## tetragonal Hf2InTi (P4/mmm)
DFT (r2SCAN) results
D(E_F) with spin-orbit interaction: 0.75 per eV per atom

## Ca3Ir2Zn3 (Cmcm)
DFT (r2SCAN) results
D(E_F) with spin-orbit interaction: 0.34 per eV per atom
E_coh (SOC): 3.34 eV per atom

## Th6Sb3AsP2 (C2/m)
r2SCAN+rVV10 results
D(E_F) with spin-orbit interaction: 0.38 per eV per atom

## tetragonal Ca2Ge2Sb (P4/mbm)
r2SCAN+rVV10 results
D(E_F) with spin-orbit interaction: 0.22 per eV per atom

## tetragonal CaGe2IrRh (I-4m2)
DFT (r2SCAN) results
D(E_F) with spin-orbit interaction: 0.26 per eV per atom

## orthorhombic Mg3Pd3Sn (Cmmm)
DFT (r2SCAN) results
D(E_F) with spin-orbit interaction: 0.36 per eV per atom

## HfPd2Au4 (C2/m)
DFT (r2SCAN) results
D(E_F) with spin-orbit interaction: 0.20 per eV per atom

## YPdPt2Ge2 (P-3m1)
DFT (r2SCAN) results
D(E_F) with spin-orbit interaction: 0.35 per eV per atom

## monoclinic AgTe4Ti2 (P2/m)
r2SCAN+rVV10 results
D(E_F) with spin-orbit interaction: 0.51 per eV per atom

## Zr6CuSb2 (P-62m)
DFT (r2SCAN) results
D(E_F) with spin-orbit interaction: 0.77 per eV per atom

## LaPt4ZnAl2 (R-3m)
DFT (r2SCAN) results
D(E_F) with spin-orbit interaction: 0.36 per eV per atom
E_coh (SOC): 5.14 eV per atom

## cubic Ni4Sn12Sr (Im-3)
DFT (r2SCAN) results
D(E_F) with spin-orbit interaction: 0.44 per eV per atom

## tetragonal GaIr4Si3Y2 (P-4m2)
DFT (r2SCAN) results
D(E_F) with spin-orbit interaction: 0.46 per eV per atom

## Sr6RhPt (Amm2)
r2SCAN+rVV10 results
D(E_F) with spin-orbit interaction: 0.61 per eV per atom

## rhombohedral BaNp3O12Tl2 (R-3m)
DFT (r2SCAN) results
D(E_F) with spin-orbit interaction: 0.54 per eV per atom

## rhombohedral Gd2GePo (R-3m)
r2SCAN+rVV10 results
D(E_F) with spin-orbit interaction: 0.13 per eV per atom